| Compound | Symmetry | Method | C_abs/V of a small sphere in water (400–700 nm) [μm²/μm³] | C_abs/V of a small sphere in water (700–1350 nm) [μm²/μm³] |
|---|---|---|---|---|
| cubic Rh2MgSc | Fm-3m, #225 | r2SCAN meta-GGA | 23 | 5.6 |